Calculations on MoIn₂O₆ (P4₁, #76) with DFT-r2SCAN yield a D_calc of 6.24 g/cm3, a formation energy with respect to competing phases of 36 meV per atom and a cohesive energy E_c of 4.99 eV atom⁻¹.
With r²SCAN+rVV10, we obtain for MgCsSbCl₆ (P312, #149) an energy above the convex hull of 56 meV per atom, a cohesive energy E_c of 3.21 eV atom⁻¹, a D_calc of 2.73 g/cm3 and a SOC-corrected formation energy of -1.735 eV atom⁻¹.
Calculations on Ag₅Pt₂Ni (Cmmm, #65) with PBEsol+DMFT yield a maximum PM-phase persistent d-shell moment of 0.789 μB and a largest equal-time local magnetic moment of any d shell of 1.054 μB.
With r²SCAN+rVV10 shifted to the HSE06 gap, we obtain for K₄H₃Br (P-3m1, #164) an index of refraction at 589 nm for light polarized perpendicular to the c-axis of 1.65 and an index of refraction along c at a wavelength of 589 nm of 1.64.
With DFT-r2SCAN, we obtain for Ti₇HfN₈ (Fm-3m, #225) a principal component of the electric field gradient at the hafnium site of 0.00 ×10²¹ V/m².
With DFT-r2SCAN, we obtain for Mo2Ga3Al4 (C2/m) a worst-axis resistivity scaling figure of merit ρ_0 × λ of 26.6 ×10⁻¹⁶ Ω m².
With r²SCAN+rVV10, we obtain for Tm₂TbTl₃Se₆ (C2/m, #12) an effective mass of electrons of 0.80 m₀.
Calculations on a chromium-for-gallium substitution in GaSr₂SiP (P2₁/m, #11) with DFT-HSE06 yield an ε(0/-) − E_v of 0.32 eV and an E_c − ε(0/-) of 0.12 eV.
With DFT-r2SCAN, we obtain for Ga₆RuY₂ (P-3m1, #164) a Ga 4p orbital occupancy per atom of 2.1 and an occupied Ga 4p band centre relative to E_F of -3.65 eV.
With DFT-HSE06, we obtain for a complex of a fluorine interstitial defect and a magnesium-for-silicon substitution in α-quartz SiO₂ (remark: Mg_Si–F_i(0) can rearrange into a lower defect; Mg_Si–F_i can rearrange into a lower defect; the host may rearrange around Mg_Si(0); F_i can rearrange into a lower defect) a pairing energy (neutral defects, positive means attraction) of 1.47 eV.
With DFT-r2SCAN, we obtain for cubic perovskite EuLiH₃ a net magnetization of 1.40 μ_B/atom.
Calculations on CuAu-ordered GaInSb₂ with DFT-HSE06 yield a calculated bandgap of 0.40 eV. Experiment gives Ga0.5In0.5Sb (alloy, F-43m) a band gap of 0.43 eV.
With DFT-r2SCAN, we obtain for Ga₃PtBa (Cmcm, #63) a worst-axis resistivity scaling figure of merit ρ_0 × λ of 29.7 ×10⁻¹⁶ Ω m².
With DFT-PBEsol, we obtain for half-Heusler CoTiSb ((001) biaxial strain, ε = +0.75%) (remark: doubtful) an effective mass of electrons of 2.11 m₀.
With SCAN, we obtain for Pd₂CoSi₆ (P-3m1, #164) (keeping the CoNi₂Si₆ lattice) a density of states N(E) averaged over approximately E_F ± 0.2 eV of 0.133 states/eV per atom.
With r²SCAN+SOC, we obtain for the Pd₂B (010) surface (Pnnm, #58) (t_film = 7.6 Å) (remark: doubtful: it includes the strain energy of another functional's geometry) a specific surface energy of 1.72 J/m2.
With DFT-HSE06, we obtain for the Nb₇TaLi₈O₂₄ (10-10) surface (R3, #146) (terminated by 4 O over Li₄TaNb₃O₄, from the bulk band edges) a surface ionisation energy of 8.46 eV.
Calculations on Zr₄MgS₈ (C2/m, #12) with DFT-r2SCAN yield an ε_2^inter(0.5 eV) of 2.0, an ε_2^inter(0.75 eV) of 1.0, an ε_2^inter(1 eV) of 0.44, an ε_2^inter(1.25 eV) of 0.10, an ε_2^inter(1.5 eV) of 0.11 and an ε_2^inter(2 eV) of 0.28.
With r²SCAN+rVV10 with HSE06 band edges, we obtain for Bi₂O₂Se(103) with a MgB₂(10-10) overlayer (remark: this method failed a lab check: a barrier's change between two metals on one substrate) a Schottky barrier Φ_n of -0.391 eV and a Schottky barrier Φ_p of 1.34 eV.
Calculations on the CdSSe (25% Se)/Cd₀.₃₁₂₅Mg₀.₆₈₇₅S₀.₀₆₂₅Se₀.₉₃₇₅ heterojunction on a (110) InP substrate with HSE06 + spin-orbit coupling yield a conduction band offset of Cd₀.₃₁₂₅Mg₀.₆₈₇₅S₀.₀₆₂₅Se₀.₉₃₇₅ with respect to CdS₀.₇₅Se₀.₂₅ of 0.733 eV, a valence band offset of CdS₀.₇₅Se₀.₂₅ with respect to Cd₀.₃₁₂₅Mg₀.₆₈₇₅S₀.₀₆₂₅Se₀.₉₃₇₅ of 0.129 eV, a calculated band gap of CdS₀.₇₅Se₀.₂₅ of 1.86 eV and a calculated band gap of Cd₀.₃₁₂₅Mg₀.₆₈₇₅S₀.₀₆₂₅Se₀.₉₃₇₅ of 2.72 eV.
Calculations on C10H12BrNO3S (P21) with r²SCAN+rVV10 yield a shortest C–H distance of 1.08 Å, a smallest carbon–carbon separation d_min of 1.39 Å, a shortest C–O distance of 1.42 Å, a shortest O–S distance of 1.44 Å, a shortest C–N distance of 1.47 Å and a shortest C–Br distance of 1.90 Å.
Calculations on Fm-3m CaF2(110) on Fd-3m Ca2Ta2O7(110) with r²SCAN+rVV10 with HSE06 band edges yield a valence band offset of CaF₂ with respect to Ca₂Ta₂O₇ of -3.57 eV and a conduction band offset of CaF₂ with respect to Ca₂Ta₂O₇ of 2.21 eV.
Calculations on AuAgK₂H₆ (I4/mmm, #139) with WC (remark: doubtful: it includes the strain energy of another functional's geometry) yield a formation energy from the elements of -0.14 eV atom⁻¹.
With r²SCAN+rVV10, we obtain for RuBrCl₆ (C2/c, #15) an AFM ordering temperature (T_N) of 32 K, a MFA critical temperature T_c of 47 K, a Weiss temperature θ_W of -46 K, a magnon bandwidth W of 8.1 meV, a maximum spin-wave velocity of 5.9 km/s and a slowest magnon speed of 2.4 km/s.